L12 Pd3Sc; r2SCAN meta-GGA; unit-cell volume: 62.75 Å³; number of formula units Z: 1; volume per atom: 15.69 Å³
VTi2Li2N5 (space group P-1); r2SCAN meta-GGA; unit cell volume (40 atoms): 429.2 Å³; volume per atom: 10.73 Å³
Bi4Au3CuAg4 (space group I-42m); MACE-MPA-0 (machine-learned potential); cell volume V: 546.4 Å³; number of formula units Z: 2
cubic Mn3Ga (space group Fm-3m); DFT-LDA; conventional cell volume (16 atoms): 176.7 Å³; volume per atom: 11.04 Å³
PbGe4S5 (space group I4/mmm); DFT-LDA; unit cell volume (Z = 2): 399.8 Å³; volume per atom: 19.99 Å³
AgPt4Ca (space group F-43m); PET-OMat-S (machine-learned potential); unit cell volume (24 atoms): 438.3 Å³; volume per atom: 18.26 Å³
Cr2In2Tl2O7 (space group P-3m1); PBE+U; unit cell volume (Z = 1): 242.2 Å³
PbSnSi2O8 (space group Pmmm); DFT (PBE); cell volume V (12 atoms): 131.5 Å³; volume per atom: 10.96 Å³
Sn2InAgLi4 (space group R-3m); DFT (PBE); unit-cell volume (hexagonal axes, 24 atoms): 447.5 Å³
WRu2Cu (space group Cmcm); r2SCAN meta-GGA; volume of the conventional unit cell (16 atoms): 218.1 Å³; volume per atom: 13.63 Å³
Al5Ga2Sb7 (space group R3m); PET-OMat-S (machine-learned potential); volume of the conventional unit cell (hexagonal axes, Z = 3): 1267 Å³; volume per atom: 30.17 Å³
Sc2Ge2Te5 (space group P-3m1); rev-vdW-DF2; unit cell volume: 256.8 Å³; number of formula units Z: 1
Cs3As2Cl9 (space group R3m); r²SCAN+rVV10; cell volume V (hexagonal axes, Z = 3): 1233 Å³; volume per atom: 29.36 Å³
Cu2YMg2Ge2 (space group R-3m); r2SCAN meta-GGA; volume of the unit cell (hexagonal axes, 21 atoms): 374.2 Å³
TiKO2F (space group Cmcm); r²SCAN+rVV10; unit cell volume (Z = 4): 264.2 Å³
Be2SrP2 (space group I4/mmm); PET-OMat-S (machine-learned potential); unit cell volume: 168.4 Å³; number of atoms in the cell: 10; volume per atom: 16.84 Å³
Ac3NbO7 (space group Cmm2); r2SCAN meta-GGA; conventional cell volume (Z = 2): 368.3 Å³
Ga3Ni2Co (space group P4/mmm); AM05; unit cell volume (Z = 1): 70.08 Å³
RuS (space group F-43m); r2SCAN meta-GGA; cell volume: 138.3 Å³; number of formula units Z: 4
HgZn2SSe2 (space group I-4m2); optB88-vdW; cell volume: 285.4 Å³; number of atoms in the cell: 12
AlScLa (space group P6_3/mmc); DFT (PBE); volume of the unit cell: 155.4 Å³; number of atoms in the cell: 6; volume per atom: 25.90 Å³
Cu5AgNi2 (space group C2/m); EAM (force field); unit-cell volume: 199.8 Å³; number of atoms in the cell: 16
NaPH2 (sodium dihydrogen phosphide) (space group P2_1/m); r2SCAN meta-GGA; unit cell volume (Z = 2): 122.9 Å³; volume per atom: 15.36 Å³
InGe2Te3 (space group Immm); r2SCAN meta-GGA; unit cell volume: 334.7 Å³; number of atoms in the cell: 12; volume per atom: 27.89 Å³
MgGeTeO6 (space group P312); r2SCAN meta-GGA; unit cell volume (9 atoms): 97.29 Å³
Al2Hf4S (space group P-1); r2SCAN meta-GGA; unit cell volume (Z = 1): 133.8 Å³
Al2InIr3 (space group P4/mmm); HSE06 hybrid DFT; volume of the unit cell (6 atoms): 86.67 Å³
MoHfCN (space group Pm); PET-OMat-S (machine-learned potential); conventional cell volume: 143.0 Å³; number of formula units Z: 3
SrLa5Mg6 (space group Immm); r2SCAN meta-GGA; unit-cell volume (24 atoms): 775.4 Å³; volume per atom: 32.31 Å³
rock-salt potassium bromide; optB88-vdW; volume of the unit cell: 283.1 Å³; number of formula units Z: 4
Pd3Th (space group Pm-3m); r2SCAN meta-GGA; cell volume: 74.08 Å³; number of atoms in the cell: 4
Al2InN3 (space group Immm); DFT-LDA; cell volume (Z = 2): 115.8 Å³; volume per atom: 9.648 Å³